Calculated properties

formula; functional; computed minimum direct band gap [eV]
anti-K2NiF4-type Ca4Sb2O; r²SCAN; 1.54